First-principles data

GaCo3Fe2 (space group No. 164), +2% equibiaxial strain in (0001) by MACE-MPA-0 (machine-learned potential) → strain energy 12.79 meV/atom, average in-plane normal stress (+ tensile, − compressive) 8.403 GPa
monoclinic CaGe2O5, +2.4% biaxial strain parallel to (100), zero out-of-plane strain by rigid-ion Morse (force field) → strain energy 15.02 meV/atom, average in-plane normal stress (+ tensile, − compressive) 7.989 GPa
A15 Nb3Ge, -1% equibiaxial strain in (111) by PET-MAD-S 1.6 (machine-learned potential) → strain energy 2.452 meV/atom, average in-plane normal stress (+ tensile, − compressive) -2.293 GPa
BiTlAg2Cl6 (space group No. 146), +3% biaxial strain parallel to (0001), zero out-of-plane strain by DFT-PBEsol → strain energy 9.139 meV/atom, average in-plane normal stress (+ tensile, − compressive) 1.650 GPa
Sc4PAs3 (space group No. 65), -1.5% [010] uniaxial strain by PET-OMat-S (machine-learned potential) → strain energy 2.805 meV/atom, longitudinal stress in uniaxial tension (+) or compression (−) -3.041 GPa
Mg5SSe4 (space group I4/mmm), -1.5% biaxial strain in the (001) plane by PET-OMat-S (machine-learned potential) → strain energy 3.976 meV/atom, average in-plane normal stress (+ tensile, − compressive) -2.161 GPa
Zn4CdO5 (space group No. 71), +4.5% [010] uniaxial strain by DFT (LDA) → strain energy 11.07 meV/atom, longitudinal stress in uniaxial tension (+) or compression (−) 7.401 GPa